Calculated properties

Task: estimate the r2SCAN+rVV10 result for Ba3Al2Sb4 (space group C2/m).
Answer: real part of the relative permittivity at 633 nm 14 and ε2 at 633 nm 8.8

Q: What does r2SCAN meta-GGA give for Ba1 Ge1 In2 (space group Cmcm)?
A: The real part of the relative permittivity at 633 nm is 2.1 and the ε2 at 633 nm is 25.

Task: estimate the r2SCAN meta-GGA result for Cu1 Rh4 Ti3 (space group R-3m).
Answer: real part of the relative permittivity at 633 nm 14 and ε2 at 633 nm 21

Task: estimate the r2SCAN meta-GGA result for Nb3 Ru4 Zr1 (space group Pmmm).
Answer: real part of the relative permittivity at 633 nm 13 and ε2 at 633 nm 23

Task: estimate the r2SCAN meta-GGA result for B1 O5 Sr3 (space group I4/mcm).
Answer: real part of the relative permittivity at 633 nm 1.8 and ε2 at 633 nm 0.52

Task: estimate the r2SCAN meta-GGA result for O6 Pt1 Sr2 Zn1 (space group R-3).
Answer: real part of the relative permittivity at 633 nm 2.1 and ε2 at 633 nm 3.0

Q: What does r2SCAN meta-GGA give for La3Au2Ge2 (space group C2/m)?
A: The real part of the relative permittivity at 633 nm is 2.0 and the ε2 at 633 nm is 17.

Q: What does r2SCAN meta-GGA give for B3 Mo1 V1 (space group Cmcm)?
A: The real part of the relative permittivity at 633 nm is -7.1 and the ε2 at 633 nm is 21.

Q: What does r2SCAN meta-GGA give for Ag1 Au1 Ba1 Sn2 (space group I-4m2)?
A: The real part of the relative permittivity at 633 nm is 5.4 and the ε2 at 633 nm is 14.

Task: estimate the r2SCAN meta-GGA result for CaCu2Ga2 (space group I4/mmm).
Answer: real part of the relative permittivity at 633 nm -10 and ε2 at 633 nm 13

Q: What does r2SCAN meta-GGA give for Cu1 O1 Zr6 (space group P-1)?
A: The real part of the relative permittivity at 633 nm is 0.64 and the ε2 at 633 nm is 23.

Task: estimate the r2SCAN meta-GGA result for Ni1 Rh1 Ta1 Zn1 (space group F-43m).
Answer: real part of the relative permittivity at 633 nm 12 and ε2 at 633 nm 20

Q: What does r2SCAN meta-GGA give for VCo3 (space group Pm-3m)?
A: The real part of the relative permittivity at 633 nm is -1.5 and the ε2 at 633 nm is 48.

Task: estimate the r2SCAN meta-GGA result for Ag1 Al2 La1 Pt1 (space group P4/nmm).
Answer: real part of the relative permittivity at 633 nm -6.6 and ε2 at 633 nm 13

Q: What does r2SCAN meta-GGA give for P1 Pb3 Zr5 (space group P63/mcm)?
A: The real part of the relative permittivity at 633 nm is 5.5 and the ε2 at 633 nm is 22.

Task: estimate the r2SCAN meta-GGA result for orthorhombic Cu3Ge.
Answer: ε2 at 633 nm 15

Task: estimate the r2SCAN meta-GGA result for BaGa2Sn4 (space group Cmmm).
Answer: real part of the relative permittivity at 633 nm -13 and ε2 at 633 nm 19

Task: estimate the r2SCAN meta-GGA result for CaScSe2 (space group R-3m).
Answer: real part of the relative permittivity at 633 nm 1.2 and ε2 at 633 nm 2.1

Q: What does r2SCAN meta-GGA give for Ga4 Pd5 Pt4 (space group I4/m)?
A: The real part of the relative permittivity at 633 nm is -6.3 and the ε2 at 633 nm is 18.

Task: estimate the r2SCAN+rVV10 result for Ba2 Bi6 Pd1 (space group P-3m1).
Answer: real part of the relative permittivity at 633 nm -10 and ε2 at 633 nm 20

Task: estimate the r2SCAN meta-GGA result for Cu6Au2Zn (space group C2/m).
Answer: real part of the relative permittivity at 633 nm -13 and ε2 at 633 nm 9.9

Task: estimate the r2SCAN meta-GGA result for As1 Cu1 Nb2 (space group P21/m).
Answer: real part of the relative permittivity at 633 nm 4.6 and ε2 at 633 nm 23

Task: estimate the r2SCAN meta-GGA result for Ac2 Au1 O2 (space group I4/mmm).
Answer: real part of the relative permittivity at 633 nm 2.8 and ε2 at 633 nm 0.28

Task: estimate the r2SCAN meta-GGA result for Nb1 Pt4 Rh1 (space group Cmmm).
Answer: ε2 at 633 nm 37